Q: What does r2SCAN+rVV10 give for rhombohedral In5Se2S4 in R-3m?
A: The width of the hyperbolic range of photon energy is 0.18 eV, the chroma C* is 19, the lightness L* is 62, the redness a* is 19, the yellowness b* is -1 and the least plasma energy over polarisations is 1.25 eV.

Task: estimate the r²SCAN result for Sc2HfSe4 in Cmmm.
Answer: width of the hyperbolic range of photon energy 0.00 eV, chroma C* 19, lightness L* 49.4, redness a* -8, yellowness b* -18 and least plasma energy over polarisations 3.64 eV

Task: estimate the r²SCAN result for hexagonal Sc5Ge3 in P6_3/mcm.
Answer: width of the hyperbolic range of photon energy 0.00 eV, chroma C* 4, lightness L* 76, redness a* -1, yellowness b* 4 and least plasma energy over polarisations 1.72 eV

Q: What does r²SCAN give for monoclinic Al18Ni3Co5 in Cm?
A: The width of the hyperbolic range of photon energy is 0.00 eV, the chroma C* is 1, the lightness L* is 75, the redness a* is 1, the yellowness b* is 0.0 and the least plasma energy over polarisations is 2.39 eV.

Q: What does r²SCAN give for tetragonal BiThSb in P4/nmm?
A: The width of the hyperbolic range of photon energy is 0.00 eV, the chroma C* is 6, the lightness L* is 76, the redness a* is -6, the yellowness b* is -2 and the least plasma energy over polarisations is 3.34 eV.